Computed values

- tetragonal SrFeB [P4/nmm], (100)-oriented surface, 5.5 Å slab: PBEsol+DMFT electronic specific-heat coefficient γ 25.977 mJ/(mol K²)
- tetragonal CoPd4Al5 [P4/mmm], (110)-oriented surface, 4.2 Å slab: PBEsol+DMFT (remark: doubtful: the k-mesh, or the interpolation on it, may be too coarse) electronic specific-heat coefficient γ 13.83 mJ/(mol K²)
- tetragonal CdNi2AuN [P4/mmm]: PBEsol+DMFT electronic specific-heat coefficient γ 14.190 mJ/(mol K²)
- tetragonal V3W2Al [P4/mmm]: PBEsol+DMFT electronic specific-heat coefficient γ 11.880 mJ/(mol K²)